Simulation summary

CsLiAgCl3 in Cmcm by r2SCAN+rVV10 -> field gradient Vzz (Cs) 6.23 ×10²¹ V/m², field gradient's asymmetry (Cs) 0.01, quadrupole coupling size (Cs) 0.517 MHz, highest NQR line (Cs) 0.111 MHz, field gradient Vzz (Li) 0.044 ×10²¹ V/m², field gradient's asymmetry (Li) 0.26
Bi2FeO6 in P42/mnm, (103) surface, ending in O over 2 O, Bi2Fe, 2 O, O and O by DFT-r2SCAN -> tensile surface stress averaged over directions 1.4 N/m
BiBr₆Sb in C2 by r2SCAN shifted to the HSE06 gap with spin–orbit coupling -> refractive index at 589 nm (perpendicular to the ab plane) 2.59, refractive index at 589 nm (along a) 2.69, refractive index at 589 nm (along b) 2.70
Ag₂BaP₂Sr in P-3m1, T = 300 K by r2SCAN+rVV10 -> lattice thermal conductivity within one 100 nm grain (a) 3.2 W/(m K), lattice thermal conductivity within one 100 nm grain (b) 3.2 W/(m K), lattice thermal conductivity within one 100 nm grain (c) 2.1 W/(m K)
InMoO₄ in Cmmm, T = 600 K by r2SCAN+U -> lattice thermal conductivity within one 100 nm grain (a) 5.9 W/(m K), lattice thermal conductivity within one 100 nm grain (b) 3.8 W/(m K), lattice thermal conductivity within one 100 nm grain (c) 9.9 W/(m K)
orthorhombic SrRuO₃(010)/cubic Cu(100) interface by r2SCAN+rVV10 -> work of separation 2.41 J/m², shortest distance across 1.93 Å, contact potential 0.294 eV
h-BN in P63/mmc, C on B's site next to C on B's site by DFT-r2SCAN -> transition level above valence band (+2/+1) 1.51 eV, transition level above valence band (+1/0) 3.24 eV, transition level above valence band (0/-1) 4.66 eV
Ag3GaAl2 in P21/m by DFT-r2SCAN -> energy of formation 0.02 eV/atom
O₂PbPd in Imma by r2SCAN with spin–orbit coupling (remark: The undoped crystal's own electrons and holes change the coefficient by 10 μV/K or more up to 10¹⁹ per cm³ at 300 K, up to 10²⁰ at 600 K and up to 10²⁰ at 900 K, and the second set's often at heavier doping and lower temperature too. Those values hang on the overlap, and on giving electrons and holes the same relaxation time. r2SCAN can close a real gap. HSE06 gives these bands a gap of 0.94 eV) -> undoped conductivity over relaxation time (300 K) 1.1 ×10¹⁸ per Ω m s, undoped conductivity over relaxation time (600 K) 2.9 ×10¹⁸ per Ω m s, undoped conductivity over relaxation time (900 K) 5.5 ×10¹⁸ per Ω m s
La₅SrZn₆ in Cmmm by DFT-r2SCAN -> energy of formation -0.30 eV/atom
NbSe₃ in P2₁/m by AM05 -> elastic constant C33 79.0 GPa, elastic constant C44 31.0 GPa, elastic constant C66 4.8 GPa
Ca2BiAlO6 in P21/c by DFT-r2SCAN -> electron Frohlich coupling 2.06, electron polaron binding 144 meV, electron polaron mass 1.1 m_e, hole Frohlich coupling 4.48, hole polaron binding 326 meV, hole polaron mass 11 m_e